Simulation summary

tetragonal Ba2YCu2InO7 (P4/mmm, tetragonal) | r²SCAN | shortest Cu–O bond length 1.91 Å | shortest In–O bond length 2.01 Å | shortest Y–O bond length 2.39 Å | shortest Ba–O bond length 2.62 Å
orthorhombic La2Au3Zn (Pmm2, orthorhombic) | MACE-MPA-0 (machine-learned potential) | average volume per atom 24.2 Å^3/atom
monoclinic Li2Ca3PuO6 (C2/m, monoclinic) | r²SCAN | electron effective mass at 10° from the normal to the ab plane 14 m0 | me*[010] 17 m0
KNO3 phase IV (Pnma) | r²SCAN | zz component of the K electric-field-gradient tensor in its principal axis system 1.17 ×10²¹ V/m² | K-site field-gradient asymmetry parameter 0.06 | magnitude of the K quadrupole coupling constant 1.71 MHz | frequency of the uppermost K NQR line 0.854 MHz | zz component of the N electric-field-gradient tensor in its principal axis system -0.23 ×10²¹ V/m² | N-site field-gradient asymmetry parameter 0.60
orthorhombic Nb12MnAl3 (Pmmm, orthorhombic) | r²SCAN+SOC | magneto-crystalline anisotropy energy E_MCA 0.057 meV per magnetic atom
monoclinic PdAl3 (P21/m, monoclinic) | r²SCAN | imaginary part of the interband dielectric function at 3 eV 19 | imaginary part of the interband dielectric function at 5 eV 5.6
rhombohedral ordered Ga0.5Al0.5F3 (R-3, rhombohedral), Mg_Ga, in the growth regime where the defect forms most readily | r²SCAN with HSE06 band edges (remark: further charges may be stable) | defect formation energy at the valence band maximum (q = -1) 4.02 eV
PdSe2 (P21/c) | r²SCAN+rVV10 | Pd phonon band center 146 cm^-1 | Se phonon band center 167 cm^-1
LaPt5Al2 (I4/mmm) | HSE06 (remark: without LO-TO splitting) | highest optical phonon frequency at Γ 342 cm^-1
monoclinic AgAuSb4 (P2/m, monoclinic) | r²SCAN+rVV10 | average volume per atom 24.8 Å^3/atom
monoclinic Y2Mg3Pd2 (C2/m, monoclinic) | r²SCAN | C44 49.9 GPa | C55 33.8 GPa | C66 24.2 GPa | C15 -4.5 GPa | C25 0.3 GPa | C35 7.6 GPa
monoclinic Ba2Hf3S8 (C2/m, monoclinic) | r²SCAN+rVV10 | C46 3.6 GPa
tetragonal ScHfAu2 (P4/mmm, tetragonal) | r²SCAN | ρλ product along the least favorable axis 9.67 ×10⁻¹⁶ Ω m²
Pb2CdO2BrCl (Cm) | r²SCAN+rVV10 | E_above_hull 2 meV atom⁻¹ | cohesive energy of the solid 3.64 eV atom⁻¹ | density ρ 7.22 g/cm3 | formation enthalpy with spin-orbit coupling -1.273 eV atom⁻¹
orthorhombic TiMn6Al5 (Immm, orthorhombic) | r²SCAN+SOC | Ti orbital moment for magnetization along the b axis -0.013 μ_B
monoclinic C7H5CdN3S2 (P21/c, monoclinic) | r²SCAN+rVV10 | energy separation between the two highest valence bands 0.00 eV
AuGa2 on 4H-SiC(0001) | r²SCAN with HSE06 band edges (remark: this method failed its lab check) | Ec − EF at the interface 1.37 eV | EF − Ev at the interface 1.76 eV
monoclinic SrCuMnS3 (P21/m, monoclinic) | HSE06 | calculated E_gap 0.23 eV
triclinic GaPS2TeSe (P1, triclinic), with the lattice vectors of AlPS2TeSe | PBEsol | min. optical phonon freq. at Γ (imag. as negative) 57.80 cm^-1 | one-third of the trace of the high-frequency dielectric tensor 8.183 | directionally averaged long-wavelength refractive index 2.861
tetragonal Ca2RhPd (P4/mmm, tetragonal) | r²SCAN | ρλ product along the least favorable axis 17.1 ×10⁻¹⁶ Ω m²
monoclinic Tl3Bi2NpS6 (C2/m, monoclinic) | r²SCAN+rVV10 | total magnetic moment per atom 0.00 μ_B/atom
triclinic Ag10Si3S11 (P-1, triclinic) | r²SCAN+SOC | spin-splitting energy ΔE (VB) 0.00 meV | linear-in-k valence-band spin-splitting parameter 0.00 eV Å | conduction-electron spin splitting 0.00 meV | CB spin-splitting coefficient α 0.00 eV Å
KNOF2 (Pnma), electrons | HSE06+SOC (remark: The electrons are so heavy that they may hop rather than move in bands, which the calculation assumes) | Seebeck coefficient at 600 K and a carrier concentration of 1e+18 cm⁻³ -809 μV/K | Seebeck coefficient at 600 K and a carrier concentration of 1e+19 cm⁻³ -611 μV/K | Seebeck coefficient at 600 K and a carrier concentration of 1e+20 cm⁻³ -412 μV/K | Seebeck coefficient at 600 K and a carrier concentration of 1e+21 cm⁻³ -214 μV/K
monoclinic GdCo3O6 (C2/m, monoclinic) | r²SCAN+U | effective density of states for holes at T = 300 K 4.9e+20 per cm³ | separation of the two highest valence bands in the VBM spin channel 0.13 eV | energy distance to the opposite-spin VBM 0.03 eV
triclinic Na5Cu3(PO4)4 (P-1, triclinic) | r²SCAN | shortest P–O bond length 1.50 Å | shortest Cu–O bond length 1.90 Å | shortest Na–O bond length 2.22 Å
tetragonal Ca4SbAsO (I4mm, tetragonal) | r²SCAN | calculated E_gap 1.50 eV
SrTa2O6(001) on top of InAs(110) | r²SCAN+rVV10 with HSE06 band edges | VBM of the film relative to the substrate -2.98 eV | CBM of the film relative to the substrate 1.53 eV
tetragonal Rb2KTeH (P4/mmm, tetragonal), uniaxial strain ∥ [100]: +1% | SG4 | static dielectric constant κ 14.2
HfTiO4 (P21212), at 600 K | r²SCAN | frequency at which the normalised accumulated lattice thermal conductivity reaches 50% 63 cm^-1 | frequency at which the normalised accumulated lattice thermal conductivity reaches 90% 283 cm^-1
Mo5Si3(110) on a trigonal SiO2(01-11) substrate | r²SCAN+rVV10 | closest atomic contact across the interface 1.67 Å
cubic indium(III) oxide, Ti_In | HSE06 | total magnetization for charge state q = +1 0 μ_B
tetragonal BaCe2FeS5 (101) surface (I4/mcm, tetragonal), terminated by 1.5 S (out of 2 S), with Ce beneath, from the bulk band edges | r²SCAN | surface ionisation energy 4.73 eV